DFT results

1. cesium selenide (Cs2Se3) (Cmc21): HSE06 with spin–orbit coupling Seebeck coefficient along a at zero doping and T = 900 K -931 uV/K, c-axis Seebeck coefficient α_c (undoped, T = 900 K) -805 uV/K
2. HfZrFe (C2/m): r2SCAN meta-GGA Zr quadrupolar coupling magnitude 13.6 MHz, highest-frequency Zr NQR line 3.73 MHz, V_zz(Fe) -3.49 ×10²¹ V/m², electric field gradient asymmetry η at the iron nucleus 0.62
3. silver zinc gallium telluride (AgZnGaTe3) (Cm): r2SCAN with spin–orbit coupling (remark: The undoped crystal's own electrons and holes change the coefficient by 10 μV/K or more up to 10¹⁸ per cm³ at 600 K and up to 10¹⁹ at 900 K, and the second set's often at heavier doping and lower temperature too. Those values, of which some even have their sign reversed, hang on the gap, and on giving electrons and holes the same relaxation time. r2SCAN usually makes a gap too narrow. HSE06 gives these bands a gap of 0.83 eV) undoped Seebeck coefficient at 300 K -363 uV/K, undoped Seebeck coefficient at 600 K -192 uV/K, undoped Seebeck coefficient at 900 K -138 uV/K
4. SnLa4SbSe2 (P2/m), neutral antisite Sb on the Se sublattice (Sb_{Se}) (site 2 of 2), 32-atom cell, from the pure elements: MACE-MPA-0 (machine-learned potential) energy of formation 1.54 eV
5. intermetallic NbWMo3 (C2/m): r2SCAN meta-GGA bulk modulus K 261 GPa
6. Ca3Sn2PbTe6 (C2/m), -0.5% biaxial strain in the (001) plane: r2SCAN meta-GGA frequency of the lowest Γ-point optical mode (negative values denote imaginary frequencies) -26.95 cm^-1
7. magnesium zinc sulfide (Mg2ZnS3) (Cc): r2SCAN with the gap of HSE06, with independent particles imaginary part of the film's refractive index at 365 nm 0.00, film refractive index at 365 nm 2.27
8. CuHo3GeS7 (P63), at 300 K: r2SCAN meta-GGA lattice thermal conductivity 1.9 W/(m K), lattice thermal conductivity κ_pure of isotopically pure material 1.9 W/(m K), κ_ph with boundary scattering for 100 nm grains 1.3 W/(m K), lattice thermal diffusivity 1.0 mm²/s, isochoric volumetric heat capacity 1.87 MJ/(m³ K), anharmonic phonon linewidth as a percentage of phonon frequency (weighted by heat capacity) 2.2
9. sodium mercury gallium fluoride (Na2HgGaF8) (Cmmm): r2SCAN shifted to the HSE06 gap computed blueshift of the absorption onset from the bandgap 0.00 eV, direct optical absorption onset E_onset at 10 μm⁻¹ 1.90 eV, ideal solar cell efficiency for a 0.5 μm thick absorber with direct absorption only 21.9 %
10. Mg2Si2AsP3 (C2), holes: r2SCAN with spin–orbit coupling Seebeck coefficient S at T = 300 K and doping concentration 1e+18 cm⁻³ 423 uV/K, Seebeck coefficient S at T = 300 K and doping concentration 1e+19 cm⁻³ 244 uV/K, Seebeck coefficient S at T = 300 K and doping concentration 1e+20 cm⁻³ 155 uV/K, Seebeck coefficient S at T = 300 K and doping concentration 1e+21 cm⁻³ 94 uV/K
11. VZrO2Cl2 (Pmm2): r2SCAN+U+rVV10 electron effective mass m* (in-plane) 3.6 mₑ, electron DOS mass m_de 8.6 mₑ, N_C (300 K) 6.3e+20 cm⁻³, separation between the lowest conduction band and the next one of the same spin 0.02 eV, effective hole mass 27 mₑ, intralayer hole effective mass 18 mₑ
12. Lu2O2Te (P-3m1), -1% biaxial strain in the (10-10) plane: PET-OMat-S (machine-learned potential) frequency of the lowest Γ-point optical mode (negative values denote imaginary frequencies) 97.62 cm^-1